DFT results

According to r2SCAN+rVV10, GeAs2O7 (space group #5) has an enthalpy of formation of -1.44 eV per atom.

At the LDA level, AlZr4InC2 (space group P-6m2) shows an enthalpy of formation of -0.75 eV per atom.

At the r²SCAN level, CsCuB2F8 (space group #148) shows an enthalpy of formation of -2.81 eV per atom.

According to r2SCAN+U, Na2ZnCoF6 (space group P21/c) has an enthalpy of formation of -2.71 eV per atom.

According to HSE06, YInTe2 (space group Amm2) has an enthalpy of formation of -1.10 eV per atom.

At the r2SCAN+rVV10 level, AlInTl2Se4 (space group #5) shows an enthalpy of formation of -0.71 eV per atom.

At the PBEsol level, TaNa2RbSe4 (space group #121) shows an enthalpy of formation of -0.98 eV per atom.

According to PBEsol, Al2Co2Ge (space group #164) has an enthalpy of formation of -0.45 eV per atom.

According to r²SCAN, CrMoFe2As4 (space group Pm) has an enthalpy of formation of -0.18 eV per atom.

According to r2SCAN+rVV10, MoNbTa2Te8 (space group #44) has an enthalpy of formation of -0.41 eV per atom.

At the HSE06 level, AlSc7La8O24 (space group #2) shows an enthalpy of formation of -3.63 eV per atom.

At the r²SCAN level, HfFeRhIn (space group F-43m) shows an enthalpy of formation of -0.42 eV per atom.